Computed values

Task: estimate the optPBE-vdW result for orthorhombic Co8InSiAl6 (Fmmm, No. 69) (remark: doubtful: it includes the strain energy of another functional's geometry).
Answer: energy of formation -0.4 eV/atom

Q: What does r²SCAN give for tetragonal SrZnAs2 (I4/mmm, No. 139)?
A: The energy of formation is -0.8 eV/atom.